Calculated properties

Task: estimate the r2SCAN result for n = 3 Ruddlesden-Popper Ca4Ti3O10.
Answer: Ca root mean square displacement (1D RMSD) at 0 K 0.049 Å, Ti root mean square displacement (1D RMSD) at 0 K 0.040 Å and O root mean square displacement (1D RMSD) at 0 K 0.057 Å

Task: estimate the r2SCAN+rVV10 result for Th3P4-type La3Se4.
Answer: La root mean square displacement (1D RMSD) at 0 K 0.039 Å and Se root mean square displacement (1D RMSD) at 0 K 0.043 Å

Q: What does r2SCAN give for orthorhombic LiNb2O5 (#63)?
A: The Li root mean square displacement (1D RMSD) at 0 K is 0.096 Å, the Nb root mean square displacement (1D RMSD) at 0 K is 0.033 Å and the O root mean square displacement (1D RMSD) at 0 K is 0.058 Å.

Task: estimate the r2SCAN+rVV10 result for CsPrS2 (R-3m).
Answer: Cs root mean square displacement (1D RMSD) at 0 K 0.047 Å, Pr root mean square displacement (1D RMSD) at 0 K 0.037 Å and S root mean square displacement (1D RMSD) at 0 K 0.054 Å

Q: What does r2SCAN give for γ-eucryptite (LiAlSiO4) (Pc)?
A: The Li root mean square displacement (1D RMSD) at 0 K is 0.085 Å, the Al root mean square displacement (1D RMSD) at 0 K is 0.044 Å, the Si root mean square displacement (1D RMSD) at 0 K is 0.042 Å and the O root mean square displacement (1D RMSD) at 0 K is 0.057 Å.

Q: What does r2SCAN give for ZnTa2O6 (Pbcn)?
A: The Zn root mean square displacement (1D RMSD) at 0 K is 0.043 Å, the Ta root mean square displacement (1D RMSD) at 0 K is 0.028 Å and the O root mean square displacement (1D RMSD) at 0 K is 0.054 Å.

Q: What does r2SCAN give for double perovskite Sr2InOsO6?
A: The Sr root mean square displacement (1D RMSD) at 0 K is 0.041 Å, the In root mean square displacement (1D RMSD) at 0 K is 0.031 Å, the Os root mean square displacement (1D RMSD) at 0 K is 0.025 Å and the O root mean square displacement (1D RMSD) at 0 K is 0.059 Å.

Task: estimate the r2SCAN result for RuSbS (P21/c).
Answer: Ru root mean square displacement (1D RMSD) at 0 K 0.030 Å, Sb root mean square displacement (1D RMSD) at 0 K 0.032 Å and S root mean square displacement (1D RMSD) at 0 K 0.043 Å

Q: What does r2SCAN give for monoclinic CaMg3Si4O12 (#5)?
A: The Ca root mean square displacement (1D RMSD) at 0 K is 0.047 Å, the Mg root mean square displacement (1D RMSD) at 0 K is 0.051 Å, the Si root mean square displacement (1D RMSD) at 0 K is 0.040 Å and the O root mean square displacement (1D RMSD) at 0 K is 0.054 Å.

Task: estimate the r2SCAN result for monoclinic Y2MgIrO6 (#14).
Answer: Y root mean square displacement (1D RMSD) at 0 K 0.036 Å, Mg root mean square displacement (1D RMSD) at 0 K 0.047 Å, Ir root mean square displacement (1D RMSD) at 0 K 0.025 Å and O root mean square displacement (1D RMSD) at 0 K 0.055 Å

Task: estimate the r2SCAN result for ErBi2O4Cl (P4/mmm).
Answer: Er root mean square displacement (1D RMSD) at 0 K 0.031 Å, Bi root mean square displacement (1D RMSD) at 0 K 0.029 Å, O root mean square displacement (1D RMSD) at 0 K 0.055 Å and Cl root mean square displacement (1D RMSD) at 0 K 0.065 Å

Task: estimate the r2SCAN result for monoclinic Ca2Zr3O8 (#12).
Answer: Ca root mean square displacement (1D RMSD) at 0 K 0.048 Å, Zr root mean square displacement (1D RMSD) at 0 K 0.035 Å and O root mean square displacement (1D RMSD) at 0 K 0.055 Å

Q: What does r2SCAN give for Na2Si2O5 (P21/c)?
A: The Na root mean square displacement (1D RMSD) at 0 K is 0.065 Å, the Si root mean square displacement (1D RMSD) at 0 K is 0.043 Å and the O root mean square displacement (1D RMSD) at 0 K is 0.059 Å.

Q: What does r2SCAN give for CrVO4-type InPO4 (#63)?
A: The In root mean square displacement (1D RMSD) at 0 K is 0.035 Å, the P root mean square displacement (1D RMSD) at 0 K is 0.039 Å and the O root mean square displacement (1D RMSD) at 0 K is 0.056 Å.

Task: estimate the r2SCAN+rVV10 result for tetragonal Cs3ZnBr5 (#140).
Answer: Cs root mean square displacement (1D RMSD) at 0 K 0.052 Å, Zn root mean square displacement (1D RMSD) at 0 K 0.052 Å and Br root mean square displacement (1D RMSD) at 0 K 0.058 Å

Q: What does r2SCAN+U give for monoclinic CoTeO4 (#14)?
A: The Co root mean square displacement (1D RMSD) at 0 K is 0.040 Å, the Te root mean square displacement (1D RMSD) at 0 K is 0.027 Å and the O root mean square displacement (1D RMSD) at 0 K is 0.054 Å.

Q: What does r2SCAN give for cubic Zn2Ge3O8 (#212)?
A: The Zn root mean square displacement (1D RMSD) at 0 K is 0.040 Å, the Ge root mean square displacement (1D RMSD) at 0 K is 0.034 Å and the O root mean square displacement (1D RMSD) at 0 K is 0.051 Å.

Q: What does r2SCAN give for Ti3Ge (I-4)?
A: The Ti root mean square displacement (1D RMSD) at 0 K is 0.044 Å and the Ge root mean square displacement (1D RMSD) at 0 K is 0.039 Å.

Q: What does r2SCAN give for tetragonal BiAlRuO6 (#102)?
A: The Bi root mean square displacement (1D RMSD) at 0 K is 0.026 Å, the Al root mean square displacement (1D RMSD) at 0 K is 0.044 Å, the Ru root mean square displacement (1D RMSD) at 0 K is 0.028 Å and the O root mean square displacement (1D RMSD) at 0 K is 0.053 Å.

Q: What does r2SCAN+U give for rhombohedral NiSiF6 (#148)?
A: The Ni root mean square displacement (1D RMSD) at 0 K is 0.040 Å, the Si root mean square displacement (1D RMSD) at 0 K is 0.041 Å and the F root mean square displacement (1D RMSD) at 0 K is 0.058 Å.

Task: estimate the r2SCAN+rVV10 result for orthorhombic BaSrMgBi2 (#36).
Answer: Ba root mean square displacement (1D RMSD) at 0 K 0.045 Å, Sr root mean square displacement (1D RMSD) at 0 K 0.046 Å, Mg root mean square displacement (1D RMSD) at 0 K 0.063 Å and Bi root mean square displacement (1D RMSD) at 0 K 0.037 Å